Computed values

Calculations on the 119Sn Mössbauer spectrum of YbAuSn (space group Imm2) with r2SCAN yield an average isomer shift relative to CaSnO₃ or SnO₂ of 1.78 mm/s.
With r2SCAN+rVV10, we obtain for the 119Sn Mössbauer spectrum of Hg2Sn3S8 (space group C2/m) an average isomer shift relative to CaSnO₃ or SnO₂ of 1.15 mm/s.
Calculations on the 119Sn Mössbauer resonance in Sr₃InAlSn₂ (space group Imm2) with r2SCAN yield an average isomer shift relative to CaSnO₃ or SnO₂ of 1.87 mm/s.
With r2SCAN, we obtain for the 119Sn Mössbauer spectrum of Ca2Pt2InSn3 (space group Cm) an average isomer shift relative to CaSnO₃ or SnO₂ of 1.90 mm/s.